Mg3WO6 in Pc
functional: r2SCANh
unit cell volume (20 atoms): 202.4 Å³

Cs2Te in P63/mmc
functional: PBEsol
unit-cell volume: 276.2 Å³
number of atoms in the cell: 6
volume per atom: 46.03 Å³

CaSrTe$_4$Th in P2/m, monoclinic
functional: r2SCAN+rVV10
unit cell volume: 270.1 Å³
number of atoms in the cell: 7

HgK$_2$Te$_4$Ti in I$\bar{4}$2m, tetragonal
functional: MACE-MPA-0+D3(BJ) (machine-learned potential)
unit-cell volume (16 atoms): 520.8 Å³
volume per atom: 32.55 Å³

BaI$_2$ (barium iodide) in P$\bar{3}$m1, trigonal
functional: PET-MAD-S 1.6+D3(BJ) (machine-learned potential)
unit cell volume (Z = 1): 152.2 Å³

GeO$_8$Sn$_3$ in C2/m, monoclinic
functional: PET-OMat-S+D3(BJ) (machine-learned potential)
volume of the unit cell (24 atoms): 280.1 Å³
volume per atom: 11.67 Å³

AgReO$_4$ (silver perrhenate) in I4$_1$/a, tetragonal
functional: SevenNet-l3i5 (machine-learned potential)
volume of the unit cell: 363.5 Å³
number of atoms in the cell: 24

AgCd$_2$GaS$_2$Se$_2$ in Fmm2, orthorhombic
functional: PBEsol
unit cell volume: 781.0 Å³
number of formula units Z: 4

CGaTa$_2$ in R3m, rhombohedral
functional: HSE06
cell volume (hexagonal axes): 169.7 Å³
number of formula units Z: 3
volume per atom: 14.14 Å³

N$_3$Sc$_2$Y in P2$_1$/m, monoclinic
functional: PBE
volume of the unit cell: 151.4 Å³
number of atoms in the cell: 12

AuKSe$_2$ in P4/mbm, tetragonal
functional: optB88-vdW
volume of the unit cell (8 atoms): 220.3 Å³

S$_{28}$Ti$_{15}$ in P312, trigonal
functional: r2SCAN+D4
volume of the unit cell: 845.8 Å³
number of formula units Z: 1
volume per atom: 19.67 Å³

NiBi2 in C2/m
functional: r2SCAN+rVV10
conventional cell volume: 282.1 Å³
number of atoms in the cell: 12
volume per atom: 23.51 Å³

AsF$_3$SnSr$_2$ in P3m1, trigonal
functional: rev-vdW-DF2
unit cell volume: 153.6 Å³
number of atoms in the cell: 7
volume per atom: 21.94 Å³

Cd5HgSTe5 in Pmm2
functional: Stillinger-Weber (force field)
conventional cell volume (Z = 1): 387.5 Å³
volume per atom: 32.29 Å³

anti-NiAs-type niobium nitride
functional: AM05
unit cell volume: 42.60 Å³
number of atoms in the cell: 4

Y5Pd2Cd in I4/mcm
functional: r2SCAN
volume of the unit cell (32 atoms): 832.3 Å³

MgScYZn in F$\bar{4}$3m, cubic
functional: PBE
cell volume: 365.6 Å³
number of atoms in the cell: 16

GaPPd$_5$ in P4/mmm, tetragonal
functional: HSE06
volume of the conventional unit cell: 102.8 Å³
number of formula units Z: 1

CuFe$_3$Ni$_7$Pt in Pmmm, orthorhombic
functional: HSE06
conventional cell volume (Z = 1): 141.8 Å³

TlNd(CN)4 in P4/nbm
functional: r2SCAN
volume of the conventional unit cell: 350.4 Å³
number of formula units Z: 2

Nb3Ag in Pm-3n
functional: r2SCAN+rVV10
cell volume: 141.3 Å³
number of atoms in the cell: 8

cadmium chromium sulfide thiospinel
functional: RPBE
cell volume: 1135 Å³
number of atoms in the cell: 56
volume per atom: 20.26 Å³

LiNaS$_4$Sb$_2$ in C2, monoclinic
functional: r2SCAN
unit cell volume (16 atoms): 370.2 Å³
volume per atom: 23.14 Å³